Calculated properties

PbS (space group Cmcm), interstitial S
functional: the study of a defect in HSE06 (with r2SCAN+rVV10's lattice and size correction)
donor level below the CBM (HSE06): 1.37 eV
min(E_T − E_V, E_C − E_T) for the deepest defect level in HSE06: 0.29 eV